First-principles data

Formula  Symmetry  Case  Functional  Remark  Result
AuZn5  Amm2  -  PET-MAD-S 1.6 (machine-learned potential)  without LO-TO splitting  top zone-centre optical mode 211 1/cm
AgCdF₃  R3c  -  r²SCAN  -  E_f -1.9 eV atom⁻¹
AgIn₃P₂Te₂  P4̄m2  Ni incorporated on the In sublattice (NiIn), site 1d at 0 0 0.5, in the growth that favours it most  r²SCAN+rVV10 with HSE06 band edges  further charges may be stable  defect formation energy of the -2 charge state for EF at the valence band edge 2.86 eV; defect formation energy of the -3 charge state for EF at the valence band edge 4.16 eV
CoPtAs  F4̄3m  -  GGA-PBEsol  -  C12 195.6 GPa; C44 47.97 GPa; largest atomic spin magnetic moment 0.213 μ_B; Poisson's ratio (Voigt–Reuss–Hill average) 0.452; polycrystalline longitudinal sound velocity 4.260 km s⁻¹; vt (polycrystal) 1.265 km s⁻¹
Sr₂TiO₄  P2₁/c  conduction electrons  r²SCAN+SOC  -  maximum S²σ/τ at 300 K 7.4 ×10¹⁰ W/(m K² s); maximum S²σ/τ at 600 K 13 ×10¹⁰ W/(m K² s); maximum S²σ/τ at 900 K 15 ×10¹⁰ W/(m K² s)
SrAl₂Se₄  Cccm  p-type transport  r²SCAN+SOC  -  S at carrier concentration 1e+18 cm⁻³ and T = 900 K 742 μV/K; S at carrier concentration 1e+19 cm⁻³ and T = 900 K 544 μV/K; S at carrier concentration 1e+20 cm⁻³ and T = 900 K 346 μV/K; S at carrier concentration 1e+21 cm⁻³ and T = 900 K 153 μV/K
C7H12O10SZn  Cc  -  r²SCAN+rVV10  -  average Bader volume of Zn 8.8 Å^3; average Bader volume of H 2.9 Å^3; average Bader volume of C 9.1 Å^3; average Bader volume of O 17.0 Å^3; average Bader volume of S 5.2 Å^3
RuPd₂In₃  P4/mmm  -  r²SCAN  -  average partial charge on ruthenium by Bader partitioning -0.64 e; average partial charge on palladium by Bader partitioning -0.60 e; average partial charge on indium by Bader partitioning 0.61 e
(HBr)₂(HI)  Cmc2₁  -  r²SCAN+rVV10 shifted to the HSE06 gap  -  n∞ 1.79; high-frequency dielectric constant 3.20; index of refraction at 589 nm 1.83; Δn (long-wavelength limit) 0.251; Δn(589 nm) 0.283; Abbe number Vd 25
MnFe₂ZnC  P4/mmm  -  r²SCAN+SOC  -  mL(Mn) with the spin axis along [1 −1 0.97] 0.005 μ_B; mL(Fe) with the spin axis along [1 −1 0.97] 0.046 μ_B; Mn orbital magnetic moment (spin quantization axis along [110]) 0.010 μ_B; Fe orbital magnetic moment (spin quantization axis along [110]) 0.045 μ_B
AgCd₂AlSe₄(110) surface  I4̄2m  -  r²SCAN  -  surface energy 0.4 J/m²
Nb₄V₃Mn₁₁  P4/mmm  -  GGA-PBEsol  -  calculated density 8.39 g/cm3; ΔE vs. competing phases 198 meV per atom; DOS at the Fermi level 1.05 per eV per atom
AgBi₅Nb₄O₁₈  Cm  -  r²SCAN  -  energy above hull (E_hull) 10 meV per atom; E_coh 5.35 eV atom⁻¹; calculated density 7.87 g/cm3; energy of formation including the spin-orbit interaction -2.004 eV atom⁻¹
Sr₂CuO₂Br  R3̄m  La incorporated on the Sr sublattice (LaSr), in the growth that favours it most  r²SCAN with HSE06 band edges  -  formation energy ΔEf with the Fermi level at the center of the bandgap 1.07 eV
AgCdAlTe3  Cm  -  r²SCAN+rVV10  -  ∂Eg/∂p 66.8 meV/GPa; theoretical ∂Eg/∂(ln V) -3.12 eV; theoretical hydrostatic deformation potential of the lowest direct gap (dE/d ln V) -3.04 eV; inverse volume compressibility 46.7 GPa
reidite (ZrSiO₄)  -  p-type transport  r²SCAN+SOC  -  S at carrier concentration 1e+18 cm⁻³ and T = 600 K 802 μV/K; S at carrier concentration 1e+19 cm⁻³ and T = 600 K 604 μV/K; S at carrier concentration 1e+20 cm⁻³ and T = 600 K 406 μV/K; S at carrier concentration 1e+21 cm⁻³ and T = 600 K 216 μV/K